Within HSE06, substitutional Ag on the Zr site in amorphous Zr33.33O66.67 (mean of the individual site values) (remark: this method missed its lab check; a learned potential made the glass) is found to have an unrelaxed charge transition level from E_VBM, -2 → -3 in the -2 geometry of 3.68 eV, a vertical charge transition level below the CBM, charge -2 to -3 of 1.53 eV, an unrelaxed charge transition level from E_VBM, -3 → -2 in the -3 geometry of 1.07 eV and a vertical charge transition level below the CBM, charge -3 to -2 of 4.14 eV.
Ag1 F5 Sn1 [C2/c] was studied in r2SCAN shifted to the HSE06 gap, where its RI at 589 nm (4° from the c axis) equals 1.50, its index of refraction for b-polarized light (589 nm) equals 1.52 and its principal refractive index at 589 nm (axis close to the bc-plane normal) equals 1.55.
Within HSE06, BaTeSe2 [C2/c] is found to have a calculated band gap of 0.92 eV.
A neutral O vacancy (2-fold site) in PbTiO3 (PTO) [P2_1/m] (supercell of 30 atoms) was studied in TPSSh (remark: doubtful), where its calculated largest energy gap near the Fermi level equals 1.878 eV.
Within r2SCAN, H2 P1 S1 U2 [P-3m1] is found to have a real relative permittivity (n² − k²) at 633 nm of 7.6 and an Im(ε) at 633 nm of 3.4.
Al3 As5 B2 [R3m] was studied in HSE06, where its atomic volume equals 19.2 Å³/atom.
S1 Se2 Tl4 [Cmcm] was studied in r2SCAN+rVV10, where its Tl 6s PDOS at EF (states/eV/Tl atom) equals 0.023, its Tl 6p PDOS at EF (states/eV/Tl atom) equals 0.011, its Se 4p PDOS at EF (states/eV/Se atom) equals 0.054 and its S 3p PDOS at EF (states/eV/S atom) equals 0.059.
Within r2SCAN+rVV10, Cm2GeCl2 [P-3m1] is found to have a ΔEf of -1.77 eV per atom.
Hf4 Se8 Sr1 [R-3m] was studied in r2SCAN+rVV10, where its density of states at the Fermi level with spin-orbit coupling equals 0.32 per eV per atom.
Within r2SCAN, a (103) slab of Al2 Mg1 [I4_1/amd] (Al2 Mg1-terminated, with Al2 Mg1, pattern: 2 of 2 that end so beneath) is found to have a workfunction of 3.88 eV.
amorphous Al58Si37La5 oxynitride with 40% N was studied in a learned potential, where its mass density (ρ) equals 3.157 g cm⁻³, its atomic density (N) equals 84.099 atoms/nm³ and its mean cationic coordination number equals 4.316.
In3Bi [P4/mmm] was studied in r2SCAN+rVV10, where its DOS at the Fermi level equals 0.51 per eV per atom.
Within r2SCAN+U, F5 O1 V2 [C2] is found to have a mean Bader basin volume V_Bader of V of 7.3 Å3, a mean Bader basin volume V_Bader of O of 15.0 Å3 and a mean Bader basin volume V_Bader of F of 14.0 Å3.
Within HSE06, SrO2 (strontium peroxide) [I4/mmm] is found to have a calculated minimum vertical gap between the valence and conduction bands of 4.76 eV.
Within HSE06, Al3 Li1 Mg1 O12 Si2 Ti1 [P2_1] is found to have a calculated band gap of 5.31 eV.
Within r2SCAN+rVV10, orthorhombic LaAsTe(100)/rhombohedral AlF3(10-11) is found to have an interfacial work of separation of 0.68 J/m², a shortest interatomic distance across the interface of 2.57 Å and an interfacial dipole of -2.49 eV.